Calculated properties

DFT (PBEsol) run on Zr2RuGe [No. 11] finished: lowest optical phonon at the zone centre (negative if imaginary) = 87.97 cm⁻¹
DFT-LDA run on Na6S2Se [No. 139] finished: lowest optical phonon at the zone centre (negative if imaginary) = 85.13 cm⁻¹
r²SCAN+rVV10 run on Sn2Ge2Se3Te [No. 6], +4.5% uniaxial strain along [010] finished: lowest optical phonon at the zone centre (negative if imaginary) = 26.69 cm⁻¹
DFT (PBEsol) run on Ca4Au2AsP [No. 10] finished: lowest optical phonon at the zone centre (negative if imaginary) = -50.45 cm⁻¹
DFT (PBEsol) run on SrCa2O3 [No. 164] finished: lowest optical phonon at the zone centre (negative if imaginary) = 118.5 cm⁻¹, mean electronic relative permittivity = 3.886, long-wavelength refractive index (mean over directions) = 1.971, birefringence (extraordinary less ordinary index) = 0.002
MACE-MPA-0 (machine-learned potential) run on SrCaPt2Ga2 [P-3m1] finished: lowest optical phonon at the zone centre (negative if imaginary) = 52.61 cm⁻¹
SevenNet-l3i5 (machine-learned potential) run on PtIn2SnO6 [No. 146] finished: lowest optical phonon at the zone centre (negative if imaginary) = 48.15 cm⁻¹
vdW-DF3-opt1 run on hexagonal close-packed Al, -1.6% uniaxial strain along [0001] finished: lowest optical phonon at the zone centre (negative if imaginary) = 143.1 cm⁻¹
DFT (PBEsol) run on TiNb4 [No. 12] finished: lowest optical phonon at the zone centre (negative if imaginary) = 92.28 cm⁻¹
DFT (r2SCAN) run on ordered CdSe0.5Te0.5 [No. 115], +2% uniaxial strain along [100] finished: lowest optical phonon at the zone centre (negative if imaginary) = 37.92 cm⁻¹
DFT (PBEsol) run on Al5PSb4 [R3m] finished: lowest optical phonon at the zone centre (negative if imaginary) = 37.87 cm⁻¹, mean lattice thermal conductivity at 300 K = 20.03 W/(m K), lattice thermal conductivity across the c axis at 300 K = 21.75 W/(m K), mean lattice thermal conductivity at 300 K with a single isotope of each element = 20.29 W/(m K)
DFT (r2SCAN) run on CaAl2Se4 [No. 82] finished: lowest optical phonon at the zone centre (negative if imaginary) = 76.53 cm⁻¹, mean electronic relative permittivity = 5.005, long-wavelength refractive index (mean over directions) = 2.237, birefringence (extraordinary less ordinary index) = -0.066